First-principles data

When Ba2SrNpO6 [P21/c] is calculated with r2SCAN+U, the largest sphere-integrated spin magnetisation is 1.06 μB and the ΔE (lowest non-altermagnetic order minus lowest altermagnetic order) is -0.5 meV per magnetic atom.
When Zn3In3As2PTe3 [Cm] is calculated with PBEsol, the hole eff. mass (directional harmonic avg.) is 0.385 m_0, the G$_{VRH}$ is 25.34 GPa, the Young's modulus (Voigt–Reuss–Hill average) is 65.73 GPa, the highest Gamma-point phonon wavenumber of the calculated cell is 316.2 cm^-1, the alloy formation enthalpy from the R3m parent compounds ZnInAsTe and ZnInPTe is -0.034 meV atom⁻¹ and the VRH Poisson's ratio is 0.297.
When AgIn2SbTe2 [Cmc21] is calculated with r2SCAN + SOC (remark: The undoped crystal's own electrons and holes change the coefficient by 10 μV/K or more up to 10¹⁸ per cm³ at 300 K, up to 10¹⁹ at 600 K and up to 10²⁰ at 900 K, and the second set's often at heavier doping and lower temperature too. Those values, of which some even have their sign reversed, hang on the gap, and on giving electrons and holes the same relaxation time. r2SCAN usually makes a gap too narrow. HSE06 gives these bands a gap of 0.35 eV), the intrinsic a-axis conductivity normalised by the relaxation time τ at 300 K is 0.017 ×10¹⁸ per Ω m s, the intrinsic a-axis conductivity normalised by the relaxation time τ at 600 K is 0.26 ×10¹⁸ per Ω m s, the intrinsic a-axis conductivity normalised by the relaxation time τ at 900 K is 0.73 ×10¹⁸ per Ω m s, the intrinsic b-axis conductivity normalised by the relaxation time τ at 300 K is 0.034 ×10¹⁸ per Ω m s, the intrinsic b-axis conductivity normalised by the relaxation time τ at 600 K is 0.49 ×10¹⁸ per Ω m s and the intrinsic b-axis conductivity normalised by the relaxation time τ at 900 K is 1.4 ×10¹⁸ per Ω m s.
We ran r2SCAN on amorphous Mo$_{62}$Si$_{10}$B$_{28}$ alloy (remark: a learned potential made the glass) and found that its phonon heat capacity C$_{v}$(100 K) in the harmonic approximation is 0.157 J g⁻¹ K⁻¹, its phonon heat capacity C$_{v}$(150 K) in the harmonic approximation is 0.223 J g⁻¹ K⁻¹, its phonon heat capacity C$_{v}$(200 K) in the harmonic approximation is 0.266 J g⁻¹ K⁻¹, its phonon heat capacity C$_{v}$(250 K) in the harmonic approximation is 0.296 J g⁻¹ K⁻¹, its phonon heat capacity C$_{v}$(300 K) in the harmonic approximation is 0.316 J g⁻¹ K⁻¹ and its phonon heat capacity C$_{v}$(400 K) in the harmonic approximation is 0.340 J g⁻¹ K⁻¹.
When CuErS$_{2}$ [No. 62] is calculated with HSE06 (remark: 4f levels left out), the theoretical min. direct gap is 2.73 eV.
We ran r2SCAN on Fe$_{2}$Ga$_{5}$Sc$_{4}$ [No. 10] and found that its ρ × λ (worst axis) is 29.7 ×10⁻¹⁶ Ω m².
We ran r2SCAN on CrSe$_{3}$Zr [No. 148] and found that its Cr 3d projected DOS at the Fermi level (states/eV per Cr atom) is 0.46, its Zr 4d projected DOS at the Fermi level (states/eV per Zr atom) is 0.41 and its Se 4p projected DOS at the Fermi level (states/eV per Se atom) is 0.10.
We ran AM05 on S$_{5}$Sn$_{4}$Sr$_{2}$Te [No. 5] and found that its volume per atom is 26.6 A^3/atom.
When C8H18MnN16O6 [P-1] is calculated with r2SCAN+rVV10, the electric field gradient (EFG) V$_{zz}$ at manganese nuclei is 1.40 ×10²¹ V/m², the Mn quadrupolar asymmetry parameter η$_{Q}$ is 0.71, the magnitude of the Mn quadrupole coupling constant is 11.2 MHz and the highest NQR transition frequency for Mn is 3.10 MHz.
In experiments on undoped MgSiO3 (enstatite, Pbca), the band gap is 8.8 eV (300 K, normal-incidence specular reflectance). When Ir substituting for Si in akimotoite (MgSiO3) [R-3] (1 in 14) is calculated with DD-r2SCANH (remark: doubtful), the theoretical maximum gap around the Fermi energy is 3.682 eV.
We ran r2SCAN on YFeRuSi2 [I-4m2] and found that its volume per atom is 16.0 A^3/atom.
When BeCu$_{2}$SnTe$_{4}$ [No. 82] (at 300 K) is calculated with r2SCAN+rVV10, the cubic anharmonic force as a percentage of the harmonic force at classical thermal displacements is 21, the percent 4-phonon contribution to τ⁻¹ of heat-carrying phonons is 14 and the percent of lattice heat conduction due to interband phonon tunneling is 1.